Calculated properties

formula & symmetry & theory & computed band gap [eV] \\
\hline
orthorhombic BiInO₈Sn₂ & Immm & r2SCAN meta-GGA & 0.30 \\
triclinic NpS₅Tl₅ & P1̄ & HSE06 hybrid DFT & 1.32 \\